DFT results

At the r2SCAN+rVV10 level, tetragonal Zn2NiRu [P4/mmm] shows a DOS within ~0.2 eV of EF of 0.927 states/eV per atom and an avg. Fermi velocity vF of 3.179 10⁵ m/s.

At the DFT-r2SCAN level, cubic SnZnRhIr [F-43m] (cell parameters taken from IrRhZnGa) shows a DOS within ~0.2 eV of EF of 0.435 states/eV per atom, an avg. Fermi velocity vF of 4.437 10⁵ m/s, an unscreened plasma energy averaged over polarisation directions of 5.374 eV and a direction-averaged ρλ of 14.01 10⁻¹⁶ Ω m².

According to DFT-PBEsol, orthorhombic PdSiSO2 [Pmma] (under 4 GPa pressure) has a DOS within ~0.2 eV of EF of 0.125 states/eV per atom.

At the DFT (LDA) level, Zr2CS MAX phase [P63/mmc] shows a DOS within ~0.2 eV of EF of 0.203 states/eV per atom.

At the vdW-DF-C09 level, cubic AuRuSc2 [Fm-3m] shows a DOS within ~0.2 eV of EF of 0.555 states/eV per atom, an avg. Fermi velocity vF of 5.846 10⁵ m/s, a VRH shear modulus G of 40.27 GPa, an E_Hill of 111.0 GPa, a C11 of 179.0 GPa and a C12 of 139.0 GPa.

According to HSE12, Cs2HgF5 [P4/mmm] has a DOS within ~0.2 eV of EF of 0.562 states/eV per atom, a VRH shear modulus G of 7.00 GPa, an E_Hill of 18.31 GPa, a C11 of 23.57 GPa, a C12 of 6.04 GPa and a C13 of 10.02 GPa.

At the DFT-r2SCAN level, cubic Hf3MgC [Pm-3m] shows a DOS within ~0.2 eV of EF of 0.405 states/eV per atom.

According to BEEF-vdW, InGa2Se4 [P-42m] has a DOS within ~0.2 eV of EF of 0.351 states/eV per atom.

According to SCAN+rVV10, tetragonal Si2CGe [P-4m2] (uniaxially strained by -1% along [100]) has a DOS within ~0.2 eV of EF of 0.052 states/eV per atom.

At the optB88-vdW+U level, rhombohedral VInO2 [R-3m] (+3% [0001]/[1-100] shear strain) shows a DOS within ~0.2 eV of EF of 0.096 states/eV per atom, a spin polarisation of the electronic states near the Fermi level of -0.01 % and a maximum local spin moment of 1.881 Bohr magnetons.

At the DFT-HSE06 level, tetragonal IrMnCaGe2 [I-4m2] shows a DOS within ~0.2 eV of EF of 0.340 states/eV per atom, a spin polarisation of the electronic states near the Fermi level of 18.77 % and a maximum local spin moment of 3.820 Bohr magnetons.

According to r2SCAN+rVV10, tetragonal Pd5NiSi3 [I-4m2] (uniaxially strained by -1.5% along [100]) has a DOS within ~0.2 eV of EF of 0.497 states/eV per atom, a strain energy Es of 1.367 meV per atom and a uniaxial stress (tension positive) of -0.416 GPa.